When CeOSe (P4/nmm) is calculated with r2SCAN meta-GGA, the number of electrons in occupied 5d states per Ce atom is 1.5, the DOS-weighted average of E − E_VBM over occupied Ce 5d states is -3.87 eV, the number of electrons in occupied 4f states per Ce atom is 1.0, the DOS-weighted average of E − E_VBM over occupied Ce 4f states is -1.96 eV, the number of electrons in occupied 2p states per O atom is 4.6 and the DOS-weighted average of E − E_VBM over occupied O 2p states is -4.30 eV.

When ScMgPtZn (F-43m) is calculated with r2SCAN meta-GGA, the number of electrons in occupied 3d states per Sc atom is 2.2, the centroid of the occupied Sc 3d PDOS (E_F = 0) is -2.18 eV, the number of electrons in occupied 5d states per Pt atom is 9.2, the centroid of the occupied Pt 5d PDOS (E_F = 0) is -3.51 eV, the number of electrons in occupied 3d states per Zn atom is 10 and the centroid of the occupied Zn 3d PDOS (E_F = 0) is -7.56 eV.

We ran r2SCAN meta-GGA on Sc4BBr3Cl2 (C2/m) and found that its number of electrons in occupied 3p states per Cl atom is 5.4 and its centroid of the occupied Cl 3p PDOS (E_F = 0) is -6.06 eV.

We ran r2SCAN meta-GGA on PuU2Ca3N6 (C2/m) and found that its number of electrons in occupied 5f states per Pu atom is 5.1, its centroid of the occupied Pu 5f PDOS (E_F = 0) is -1.26 eV, its number of electrons in occupied 2p states per N atom is 4.1 and its centroid of the occupied N 2p PDOS (E_F = 0) is -3.43 eV.

We ran r2SCAN meta-GGA on AuAlS2 (C2) and found that its number of electrons in occupied 5d states per Au atom is 9.6, its DOS-weighted average of E − E_VBM over occupied Au 5d states is -3.36 eV, its number of electrons in occupied 3p states per Al atom is 1.6, its number of electrons in occupied 3p states per S atom is 4.7 and its DOS-weighted average of E − E_VBM over occupied S 3p states is -3.34 eV.

We ran r²SCAN+rVV10 on C9H7ClN2 (P-1) and found that its number of electrons in occupied 3p states per Cl atom is 5.1 and its DOS-weighted average of E − E_VBM over occupied Cl 3p states is -2.97 eV.

When CH3CsN2O (P212121) is calculated with r²SCAN+rVV10, the number of electrons in occupied 5p states per Cs atom is 6.0, the DOS-weighted average of E − E_VBM over occupied Cs 5p states is -6.85 eV, the number of electrons in occupied 2p states per C atom is 1.7, the DOS-weighted average of E − E_VBM over occupied C 2p states is -5.55 eV, the number of electrons in occupied 2p states per O atom is 4.9 and the DOS-weighted average of E − E_VBM over occupied O 2p states is -2.40 eV.

When Ca4Pt3Bi8 (P-4m2) is calculated with r²SCAN+rVV10, the number of electrons in occupied 5d states per Pt atom is 9.2, the centroid of the occupied Pt 5d PDOS (E_F = 0) is -3.33 eV, the number of electrons in occupied 6s states per Bi atom is 1.9, the centroid of the occupied Bi 6s PDOS (E_F = 0) is -11.01 eV, the number of electrons in occupied 6p states per Bi atom is 3.6 and the centroid of the occupied Bi 6p PDOS (E_F = 0) is -2.66 eV.

When PaPm3Cs3S8 (R-3m) is calculated with r²SCAN+rVV10, the number of electrons in occupied 5p states per Cs atom is 6.0, the DOS-weighted average of E − E_VBM over occupied Cs 5p states is -9.76 eV, the number of electrons in occupied 5d states per Pm atom is 1.7, the number of electrons in occupied 6d states per Pa atom is 2.4, the number of electrons in occupied 5f states per Pa atom is 1.8 and the DOS-weighted average of E − E_VBM over occupied Pa 5f states is -1.28 eV.

When Ga12Hf (Im-3) is calculated with r2SCAN meta-GGA, the number of electrons in occupied 5d states per Hf atom is 3.4, the centroid of the occupied Hf 5d PDOS (E_F = 0) is -2.51 eV, the number of electrons in occupied 4s states per Ga atom is 1.1, the centroid of the occupied Ga 4s PDOS (E_F = 0) is -5.62 eV, the number of electrons in occupied 4p states per Ga atom is 1.9 and the centroid of the occupied Ga 4p PDOS (E_F = 0) is -3.97 eV.

We ran r²SCAN+U on CrVO4 (Pmn21) and found that its number of electrons in occupied 3d states per Cr atom is 4.0, its DOS-weighted average of E − E_VBM over occupied Cr 3d states is -2.88 eV, its number of electrons in occupied 3d states per V atom is 2.8, its DOS-weighted average of E − E_VBM over occupied V 3d states is -4.80 eV, its number of electrons in occupied 2p states per O atom is 4.8 and its DOS-weighted average of E − E_VBM over occupied O 2p states is -4.04 eV.

When ZnAg2F5 (Cmcm) is calculated with r2SCAN meta-GGA, the number of electrons in occupied 4d states per Ag atom is 9.6, the centroid of the occupied Ag 4d PDOS (E_F = 0) is -2.01 eV, the number of electrons in occupied 3d states per Zn atom is 9.9, the centroid of the occupied Zn 3d PDOS (E_F = 0) is -4.49 eV, the number of electrons in occupied 2p states per F atom is 5.7 and the centroid of the occupied F 2p PDOS (E_F = 0) is -4.03 eV.

When ZnMgLaGe2 (I-4m2) is calculated with r2SCAN meta-GGA, the number of electrons in occupied 4s states per Ge atom is 1.5, the centroid of the occupied Ge 4s PDOS (E_F = 0) is -8.71 eV, the number of electrons in occupied 4p states per Ge atom is 3.5 and the centroid of the occupied Ge 4p PDOS (E_F = 0) is -2.84 eV.

We ran r2SCAN meta-GGA on Au5As (P4/mmm) and found that its number of electrons in occupied 5d states per Au atom is 9.7, its centroid of the occupied Au 5d PDOS (E_F = 0) is -4.26 eV, its number of electrons in occupied 4s states per As atom is 1.9, its centroid of the occupied As 4s PDOS (E_F = 0) is -10.69 eV, its number of electrons in occupied 4p states per As atom is 3.3 and its centroid of the occupied As 4p PDOS (E_F = 0) is -3.98 eV.

We ran r²SCAN+U+rVV10 on MnNa6Br6Cl2 (Fm-3m) and found that its number of electrons in occupied 3d states per Mn atom is 5.2, its DOS-weighted average of E − E_VBM over occupied Mn 3d states is -3.09 eV, its number of electrons in occupied 4p states per Br atom is 5.7, its DOS-weighted average of E − E_VBM over occupied Br 4p states is -1.75 eV, its number of electrons in occupied 3p states per Cl atom is 5.8 and its DOS-weighted average of E − E_VBM over occupied Cl 3p states is -1.85 eV.

We ran r²SCAN+rVV10 on Ba3Zn2As2P2 (C2/m) and found that its number of electrons in occupied 5p states per Ba atom is 6.0, its centroid of the occupied Ba 5p PDOS (E_F = 0) is -13.57 eV, its number of electrons in occupied 3d states per Zn atom is 10, its centroid of the occupied Zn 3d PDOS (E_F = 0) is -7.35 eV, its number of electrons in occupied 4s states per As atom is 1.8 and its centroid of the occupied As 4s PDOS (E_F = 0) is -10.53 eV.